Calculations on Mn4Ru8Sb3As in No. 221 with PBEsol yield a unit cell volume of 228.2 Å³ and a number of atoms in the cell of 16.

With vdW-DF3-opt2, we obtain for LiSn2As2 in No. 166 a unit cell volume (hexagonal axes, 15 atoms) of 352.8 Å³ and a volume per atom of 23.52 Å³.

Calculations on Pb3GeSi6 in R3m with r2SCAN yield a unit cell volume (hexagonal axes) of 776.7 Å³ and a number of atoms in the cell of 30.

With optB86b-vdW, we obtain for thallium antimony disulfide (TlSbS2) in No. 15 a unit cell volume (16 atoms) of 436.3 Å³ and a volume per atom of 27.27 Å³.

With PBE, we obtain for Tl3AsSe2S in No. 8 a unit cell volume (Z = 2) of 436.6 Å³ and a volume per atom of 31.19 Å³.

Calculations on In2Ga2As3Sb in P3m1 with r2SCAN yield a unit cell volume of 217.8 Å³, a number of atoms in the cell of 8 and a volume per atom of 27.23 Å³.

With optB88-vdW, we obtain for Li3InAl2Se6 in No. 82 a unit cell volume (48 atoms) of 1179 Å³ and a volume per atom of 24.56 Å³.

With r2SCAN+rVV10, we obtain for rubidium tribromide (RbBr3) in No. 14 a unit cell volume of 279.6 Å³, a number of atoms in the cell of 8 and a volume per atom of 34.95 Å³.

With SCAN, we obtain for Al2AsSb in P3m1 a unit cell volume (4 atoms) of 103.6 Å³.

With r2SCAN, we obtain for PbRu2O6 in No. 162 a unit cell volume of 119.8 Å³ and a number of formula units Z of 1.

Calculations on Ta3PdGa2C in No. 227 with r2SCAN yield a unit cell volume of 1614 Å³ and a number of formula units Z of 16.

With r2SCAN, we obtain for Y2AsS in No. 166 a unit cell volume (hexagonal axes, Z = 3) of 275.2 Å³.